Ti3Si (space group P42/n, tetragonal), neutral Si monovacancy, Si-rich regime by DFT-r2SCAN -> unrelaxed formation energy 3.92 eV, change of net moment 1.2 μB
ZnCoSr2O2Se2 (space group P3m1, trigonal), -1.5% strain applied along the [11-20] axis by PBEsol+SOC (remark: not the ground state) -> net magnetic moment 0.37 μB per atom
Mn2AlPb (space group I4mm) by DFT-PBEsol -> elastic Debye temperature 363.1 K
VMnCa2O6 (space group P21/m, monoclinic), (12-1) surface, terminated by half a plane of O, with half a plane of O and O beneath, from the bulk band edges by r2SCAN+U -> surface electron affinity 4.98 eV
Ta2InBiY2O12 (space group P2/c, monoclinic) by DFT-r2SCAN -> density 7.72 g/cm³, cohesive energy 6.29 eV/atom
half-Heusler IrNbGe by DFT-r2SCAN -> lattice constant a 5.988 Å, density 11.07 g/cm³, mean distance to the nearest neighbour 2.593 Å, shortest distance from Ge to its first shell of neighbours 2.593 Å, longest distance from Ge to its first shell of neighbours 2.593 Å
AuAgSr4N2 (space group Amm2, orthorhombic) by DFT-r2SCAN -> reflectance (450 nm) 39 %, reflectance (550 nm) 43 %, reflectance (633 nm) 46 %, reflectance (650 nm) 46 %
AlSCl (space group P3m1, trigonal) by rev-vdW-DF2 -> elastic constant C44 5.38 GPa, Poisson's ratio (Hill average) 0.273
Al4CuCoIr2 (space group C222, orthorhombic) by DFT-PBEsol -> volume 13.1 Å³ per atom
Bi2Rh3La2 (space group I213, cubic) by Meep, on r2SCAN+rVV10 -> wire-grid extinction ratio at 365 nm 31.3 dB, wire-grid transmittance at 365 nm 65 %
Pd3B (space group P6322, hexagonal) by DFT-r2SCAN -> elastic constant C33 230.2 GPa, elastic constant C44 56.25 GPa, Poisson's ratio (Hill average) 0.383, longitudinal speed of sound in a polycrystal 4.915 km/s, transverse speed of sound in a polycrystal 2.142 km/s, elastic Debye temperature 303.8 K
c-boron phosphide, interstitial Li atom by DFT-HSE06 -> transition level above valence band (+1/0) 1.91 eV, transition level below conduction band (+1/0) 0.06 eV
CdBiLiGeTe4 (space group Pmmm, orthorhombic), start: HSE06 by G0W0 from HSE06 with spin-orbit coupling -> margin of the class by G0W0 0.09 eV
Al2YSc2N5 (space group R3m, rhombohedral) by DFT-r2SCAN -> mean electron effective mass 0.33 electron masses
Ti-terminated PbTiO3(100) (tetragonal perovskite structure) covered by Cr(110) by r2SCAN+rVV10 (remark: this method failed a lab check: a work of adhesion's change between two substrates) -> work of separation 1.91 J/m², work of adhesion (at most twice the metal's surface energy) 1.91 J/m², contact angle 113 degrees
AlAg6 (space group R-3, rhombohedral) by SevenNet-0 (machine-learned potential) -> formation energy -0.05 eV per atom